r2SCAN meta-GGA gives monoclinic Ta$_{2}$Nb$_{5}$V$_{5}$ (P2/c, No. 13) (superlattice, 2/2 stacking) a density of 9.281 g/cm^3, an average nearest-neighbor distance of 2.626 Å, a lattice parameter a of 5.529 Å, a lattice parameter b of 8.949 Å, a unit-cell parameter c of 7.819 Å and a conventional unit-cell parameter β of 90.76 degrees.
r2SCAN meta-GGA predicts that the (010) surface of perovskite MnVO3 (Pnma) (ending in O over V) has a workfunction of 4.55 eV.
r2SCAN+SOC predicts that orthorhombic K$_{2}$AgAs (Cmcm, No. 63) has an undoped conductivity σ along lattice vector a divided by scattering time τ at 900 K of 0.00067 ×10¹⁸ per Ω m s, a ratio of b-axis electrical conductivity to relaxation time at 900 K without doping of 0.00060 ×10¹⁸ per Ω m s and a conductivity-to-relaxation-time ratio (undoped, c direction, 900 K) of 0.0026 ×10¹⁸ per Ω m s.
r2SCAN+rVV10 with HSE06 band edges gives BaSnO$_{3}$(100) [Pm-3m] on top of Al$_{4}$C$_{3}$(0001) [R-3m] a valence band offset of BaSnO$_{3}$ with respect to Al$_{4}$C$_{3}$ of -2.70 eV and a conduction band offset of BaSnO$_{3}$ with respect to Al$_{4}$C$_{3}$ of -2.26 eV.
r2SCAN meta-GGA predicts that orthorhombic SrRu$_{2}$Si$_{2}$ (Fddd, No. 70) has a shear modulus μ of 48.3 GPa, a Young's modulus of 128 GPa, a negative ratio of transverse to axial strain of 0.32, a density of 5.95 g/cm^3, a B of 112 GPa and a universal anisotropy of 1.3.
r2SCAN meta-GGA predicts that Ca2Cu3Ga6 (P-62m) has a real part of the dielectric function at 633 nm of -8.5 and an imaginary relative permittivity (2nk) at 633 nm of 20.
r2SCAN meta-GGA gives rhombohedral Hf$_{4}$C$_{3}$S (R-3m, No. 166) an occupation n_5d per Hf atom of 2.8, an occupation n_2p per C atom of 3.4, an occupied C 2p band centre relative to E$_{F}$ of -3.98 eV, an occupation n_3p per S atom of 4.7 and an occupied S 3p band centre relative to E$_{F}$ of -5.90 eV.
r2SCAN meta-GGA gives orthorhombic SrAuZn$_{2}$Si (Imm2, No. 44) a resistivity–mean free path product along the worst axis of 16.7 ×10⁻¹⁶ Ω m².